According to OFR2, Pd has a local spin moment on Pd of 0.28 μB.